Simulation summary

crystal & functional & volume of the conventional unit cell (Z = 1) [Å³] & volume per atom [Å³] \\
\hline
B2 CsBr & PET-OMAD-S (machine-learned potential) & 76.12 & 38.06 \\